First-principles data

| Crystal | Symmetry | Theory | Result |
|---|---|---|---|
| Mn2Fe4Ni | R-3m, No. 166 | PET-OMat-S (machine-learned potential) | unit cell volume (hexagonal axes, 21 atoms) 222.4 Å³ |
| MnBi2Te4 | R-3m, No. 166 | PBE+D3(BJ) | unit cell volume (hexagonal axes) 640.6 Å³; number of atoms in the cell 21 |